Compound & Space group & System & Method & Highest power factor over relaxation time (300 K) [×10¹⁰ W/(m K² s)] & Highest power factor over relaxation time (600 K) [×10¹⁰ W/(m K² s)] & Highest power factor over relaxation time (900 K) [×10¹⁰ W/(m K² s)] \\
\hline
TiLu2O5 & C2/c & mobile holes (h⁺) & r2SCAN with spin–orbit coupling & 12 & 18 & 18 \\
Sn2Ag3Si3P6 & I-43m & electrons in the conduction band & HSE06 with spin–orbit coupling & 10 & 28 & 45 \\